First-principles data

[anisotropic Eliashberg theory in r2SCAN] Y2Ni2Ga [Immm, no. 71]: anisotropic Migdal–Eliashberg critical temperature Tc (r²SCAN, SOC-corrected where applicable) = 0.2 K
[anisotropic Eliashberg theory in r2SCAN] Ti5NbC5 [Cm, no. 8], spin-orbit: if heavy: anisotropic Migdal–Eliashberg critical temperature Tc (r²SCAN, SOC-corrected where applicable) = 0.0 K
[anisotropic Eliashberg theory in r2SCAN] Nb4Mo2C5 [C2/m], spin-orbit: if heavy: anisotropic Migdal–Eliashberg critical temperature Tc (r²SCAN, SOC-corrected where applicable) = 12.6 K